According to mBJ, SrTa2Cl12 (space group #122) has a computed E_g (mBJ) of 3.74 eV.